Computed values

When Tm6RuO12 in R-3 is calculated with r2SCAN meta-GGA, the site moments without 4f moments (Ru) is 1.11 μB.